Calculated properties

Crystal & Symmetry & Functional & Result \\
\hline
TaCu3Te3S & R3m, rhombohedral & r2SCAN+rVV10 & per-atom electron population of the occupied Te(5p) states 4.4; tellurium 5p band centre (filled states only, valence band top at zero) -3.10 eV; per-atom electron population of the occupied S(3p) states 4.7; sulfur 3p band centre (filled states only, valence band top at zero) -4.28 eV \\
La12Co5Sb & Immm & r²SCAN & per-atom electron population of the occupied Sb(5s) states 1.6; antimony 5s band centre (filled states only, Fermi level at zero) -9.39 eV; per-atom electron population of the occupied Sb(5p) states 3.7; antimony 5p band centre (filled states only, Fermi level at zero) -2.70 eV \\
Ti2Y2O7 & C2/m, monoclinic & r²SCAN & per-atom electron population of the occupied Y(4d) states 1.1; yttrium 4d band centre (filled states only, valence band top at zero) -2.31 eV; per-atom electron population of the occupied Ti(3d) states 2.0; titanium 3d band centre (filled states only, valence band top at zero) -2.48 eV; per-atom electron population of the occupied O(2p) states 4.9; oxygen 2p band centre (filled states only, valence band top at zero) -1.74 eV \\
AlBa2SbTe5 & Cmc21, orthorhombic & r2SCAN+rVV10 & per-atom electron population of the occupied Ba(5p) states 6.0; barium 5p band centre (filled states only, valence band top at zero) -13.16 eV; per-atom electron population of the occupied Al(3p) states 1.8; per-atom electron population of the occupied Sb(5s) states 1.9; antimony 5s band centre (filled states only, valence band top at zero) -8.46 eV; per-atom electron population of the occupied Sb(5p) states 2.6 \\
NiCr3S6O24 & R3, rhombohedral & r2SCAN+U & per-atom electron population of the occupied Ni(3d) states 8.2; nickel 3d band centre (filled states only, valence band top at zero) -2.24 eV; per-atom electron population of the occupied Cr(3d) states 4.0; chromium 3d band centre (filled states only, valence band top at zero) -2.67 eV; per-atom electron population of the occupied S(3p) states 1.2; sulfur 3p band centre (filled states only, valence band top at zero) -6.73 eV \\
SnIn4Se4 & Pa-3, cubic & r2SCAN+rVV10 & per-atom electron population of the occupied In(5s) states 1.1; indium 5s band centre (filled states only, valence band top at zero) -5.05 eV; per-atom electron population of the occupied In(5p) states 1.6; per-atom electron population of the occupied Sn(5s) states 1.3; tin 5s band centre (filled states only, valence band top at zero) -6.81 eV; per-atom electron population of the occupied Sn(5p) states 2.8 \\
CsGdC2O6 & P-1, triclinic & r²SCAN & per-atom electron population of the occupied Cs(5p) states 5.9; cesium 5p band centre (filled states only, valence band top at zero) -6.09 eV; per-atom electron population of the occupied Gd(5d) states 1.1; gadolinium 5d band centre (filled states only, valence band top at zero) -3.59 eV; per-atom electron population of the occupied Gd(4f) states 7.1; gadolinium 4f band centre (filled states only, valence band top at zero) -2.61 eV \\
La3GeSi & Pmmn & r²SCAN & per-atom electron population of the occupied Ge(4p) states 2.9; germanium 4p band centre (filled states only, Fermi level at zero) -2.10 eV; per-atom electron population of the occupied Si(3p) states 2.8; silicon 3p band centre (filled states only, Fermi level at zero) -2.08 eV \\
Al3AgCe & I4mm, tetragonal & r²SCAN & per-atom electron population of the occupied Al(3p) states 2.2; aluminum 3p band centre (filled states only, Fermi level at zero) -2.97 eV \\
Mg3In13 & P4/mmm & r²SCAN & per-atom electron population of the occupied In(5s) states 1.3; indium 5s band centre (filled states only, Fermi level at zero) -4.80 eV; per-atom electron population of the occupied In(5p) states 2.0; indium 5p band centre (filled states only, Fermi level at zero) -3.50 eV \\
AuFeSrP & P4/nmm, tetragonal & r²SCAN & per-atom electron population of the occupied Fe(3d) states 6.8; iron 3d band centre (filled states only, Fermi level at zero) -2.95 eV; per-atom electron population of the occupied Au(5d) states 9.8; gold 5d band centre (filled states only, Fermi level at zero) -4.61 eV; per-atom electron population of the occupied P(3p) states 4.3; phosphorus 3p band centre (filled states only, Fermi level at zero) -4.02 eV \\
TlAgI3 & P21/m & r2SCAN+rVV10 & per-atom electron population of the occupied Tl(6s) states 2.0; thallium 6s band centre (filled states only, Fermi level at zero) -4.43 eV; per-atom electron population of the occupied Tl(6p) states 1.0; per-atom electron population of the occupied Ag(4d) states 9.8; silver 4d band centre (filled states only, Fermi level at zero) -3.77 eV; per-atom electron population of the occupied I(5p) states 5.2 \\
Yb2RhIrO6 & C2/m & r²SCAN & per-atom electron population of the occupied Yb(5d) states 1.1; ytterbium 5d band centre (filled states only, Fermi level at zero) -5.06 eV; per-atom electron population of the occupied Yb(4f) states 13.3; ytterbium 4f band centre (filled states only, Fermi level at zero) -1.64 eV; per-atom electron population of the occupied Rh(4d) states 7.3; rhodium 4d band centre (filled states only, Fermi level at zero) -2.96 eV \\
CoBaSiO4 & P63, hexagonal & r2SCAN+U & per-atom electron population of the occupied O(2p) states 5.3; oxygen 2p band centre (filled states only, valence band top at zero) -3.04 eV \\
In2ZnCu2S5 & Cm, monoclinic & r²SCAN & per-atom electron population of the occupied Cu(3d) states 9.8; copper 3d band centre (filled states only, valence band top at zero) -1.81 eV; per-atom electron population of the occupied Zn(3d) states 10; zinc 3d band centre (filled states only, valence band top at zero) -7.55 eV; per-atom electron population of the occupied In(5s) states 1.0; indium 5s band centre (filled states only, valence band top at zero) -7.52 eV \\
Ti2SrBa2O7 & I4/mmm, tetragonal & r²SCAN & per-atom electron population of the occupied Ba(5p) states 5.9; barium 5p band centre (filled states only, valence band top at zero) -10.58 eV; per-atom electron population of the occupied Ti(3d) states 2.0; titanium 3d band centre (filled states only, valence band top at zero) -2.95 eV; per-atom electron population of the occupied O(2p) states 5.1; oxygen 2p band centre (filled states only, valence band top at zero) -1.87 eV \\